Calculated properties

| compound | space group | theory | result |
|---|---|---|---|
| monoclinic Na2YPuS4 | P2/m, #10 | r²SCAN shifted to the HSE06 gap | RI (long-wavelength limit) 2.23; high-frequency dielectric constant 4.99; RI at 589 nm 2.40; optical birefringence (λ → ∞) 0.206; double refraction for 589 nm light 0.327; photon energy hν at the 1 per micron onset of direct absorption 2.29 eV |
| tetragonal BiCoO3 | P4mm | r²SCAN+U shifted to the HSE06 gap | RI (long-wavelength limit) 2.38; high-frequency dielectric constant 5.66; RI at 589 nm 2.52; optical birefringence (λ → ∞) 0.101; double refraction for 589 nm light 0.138; Abbe coefficient 12 |
| orthorhombic Na3I2Cl | Immm, #71 | r²SCAN+rVV10 shifted to the HSE06 gap | RI (long-wavelength limit) 1.78; high-frequency dielectric constant 3.18; RI at 589 nm 1.82; optical birefringence (λ → ∞) 0.003; double refraction for 589 nm light 0.004; Abbe coefficient 29 |
| orthorhombic BaMg2CrN4 | Pmn21, #31 | r²SCAN shifted to the HSE06 gap | RI (long-wavelength limit) 2.48; high-frequency dielectric constant 6.13; RI at 589 nm 2.70; optical birefringence (λ → ∞) 0.037; double refraction for 589 nm light 0.048; photon energy hν at the 1 per micron onset of direct absorption 2.76 eV |
| X1-holmium monosilicate | - | r²SCAN shifted to the HSE06 gap | RI (long-wavelength limit) 1.82; high-frequency dielectric constant 3.33; RI at 589 nm 1.84; optical birefringence (λ → ∞) 0.022; double refraction for 589 nm light 0.024; Abbe coefficient 60 |
| orthorhombic CdC2H3PO3·H2O | Pmn21, #31 | r²SCAN+rVV10 shifted to the HSE06 gap | RI (long-wavelength limit) 1.69; high-frequency dielectric constant 2.84; RI at 589 nm 1.71; optical birefringence (λ → ∞) 0.125; double refraction for 589 nm light 0.137; Abbe coefficient 43 |
| monoclinic C12H12AlCl2N | P21, #4 | r²SCAN+rVV10 shifted to the HSE06 gap | RI (long-wavelength limit) 1.78; high-frequency dielectric constant 3.16; RI at 589 nm 1.84; optical birefringence (λ → ∞) 0.099; double refraction for 589 nm light 0.115; Abbe coefficient 17 |
| pyrochlore cerium zirconate | - | r²SCAN+U shifted to the HSE06 gap | RI (long-wavelength limit) 2.02; high-frequency dielectric constant 4.08; RI at 589 nm 2.06; Abbe coefficient 35; photon energy hν at the 1 per micron onset of direct absorption 3.37 eV; calculated optical absorption onset relative to Eg 0.06 eV |
| triclinic AgCN4H4 | P-1, #2 | r²SCAN+rVV10 shifted to the HSE06 gap | RI (long-wavelength limit) 1.95; high-frequency dielectric constant 3.79; RI at 589 nm 2.00; optical birefringence (λ → ∞) 0.620; double refraction for 589 nm light 0.697; Abbe coefficient 22 |
| monoclinic ZnInF5 | C2/c, #15 | r²SCAN shifted to the HSE06 gap | RI (long-wavelength limit) 1.48; high-frequency dielectric constant 2.19; RI at 589 nm 1.49; optical birefringence (λ → ∞) 0.019; double refraction for 589 nm light 0.021; Abbe coefficient 74 |
| triclinic C5H10BrN3O | P-1, #2 | r²SCAN+rVV10 shifted to the HSE06 gap | RI (long-wavelength limit) 1.77; high-frequency dielectric constant 3.13; RI at 589 nm 1.83; optical birefringence (λ → ∞) 0.363; double refraction for 589 nm light 0.445; Abbe coefficient 16 |
| monoclinic FrZnBr3 | C2/m, #12 | r²SCAN+rVV10 shifted to the HSE06 gap | RI (long-wavelength limit) 1.79; high-frequency dielectric constant 3.19; RI at 589 nm 1.82; optical birefringence (λ → ∞) 0.039; double refraction for 589 nm light 0.042; Abbe coefficient 34 |
| triclinic K2U3WO12 | P-1, #2 | r²SCAN+U shifted to the HSE06 gap | RI (long-wavelength limit) 1.94; high-frequency dielectric constant 3.78; RI at 589 nm 2.00; optical birefringence (λ → ∞) 0.025; double refraction for 589 nm light 0.021; Abbe coefficient 21 |
| PbYCuSe3 | Cmcm | r²SCAN shifted to the HSE06 gap+SOC | RI (long-wavelength limit) 3.14; high-frequency dielectric constant 9.86; RI at 589 nm 4.00; optical birefringence (λ → ∞) 0.222; double refraction for 589 nm light 0.390; photon energy hν at the 1 per micron onset of direct absorption 1.95 eV |
| triclinic Tl2InTiBr6 | P-1, #2 | r²SCAN+U+rVV10 shifted to the HSE06 gap | RI (long-wavelength limit) 2.19; high-frequency dielectric constant 4.80; RI at 589 nm 2.38; optical birefringence (λ → ∞) 0.062; double refraction for 589 nm light 0.082; photon energy hν at the 1 per micron onset of direct absorption 2.35 eV |
| monoclinic ZnMnGe2O6 | C2/c, #15 | r²SCAN+U shifted to the HSE06 gap | RI (long-wavelength limit) 1.81; high-frequency dielectric constant 3.28; RI at 589 nm 1.84; optical birefringence (λ → ∞) 0.034; double refraction for 589 nm light 0.034; photon energy hν at the 1 per micron onset of direct absorption 3.97 eV |